When Ba2Mg5Zn5 (Pmmm) is calculated with r²SCAN, the critical temperature for superconductivity with Coulomb parameter μ* = 0.10 is 1.2 K and the critical temperature for superconductivity with Coulomb parameter μ* = 0.16 is 0.32 K. When AlB2 (P6/mmm, #191) is calculated with r²SCAN, the critical temperature for superconductivity with Coulomb parameter μ* = 0.10 is 5.0 K and the critical temperature for superconductivity with Coulomb parameter μ* = 0.16 is 1.3 K. We ran r²SCAN on Al2CCoTa3 (Fd-3m, #227) and found that its critical temperature for superconductivity with Coulomb parameter μ* = 0.10 is 0.00 K and its critical temperature for superconductivity with Coulomb parameter μ* = 0.16 is 0.00 K. We ran r²SCAN on MgAg2Zn (Fm-3m) and found that its critical temperature for superconductivity with Coulomb parameter μ* = 0.10 is 0.00 K and its critical temperature for superconductivity with Coulomb parameter μ* = 0.16 is 0.00 K. When BaGaMg2Si (I4mm, #107) is calculated with r²SCAN, the critical temperature for superconductivity with Coulomb parameter μ* = 0.10 is 0.00 K and the critical temperature for superconductivity with Coulomb parameter μ* = 0.16 is 0.00 K. We ran PBEsol with spin–orbit coupling on BaSnZn (P6_3/mmc, #194) and found that its critical temperature for superconductivity with Coulomb parameter μ* = 0.10 is 0.00 K and its critical temperature for superconductivity with Coulomb parameter μ* = 0.16 is 0.00 K. When YZn12 (I4/mmm, #139) is calculated with r²SCAN, the critical temperature for superconductivity with Coulomb parameter μ* = 0.10 is 0.00 K and the critical temperature for superconductivity with Coulomb parameter μ* = 0.16 is 0.00 K.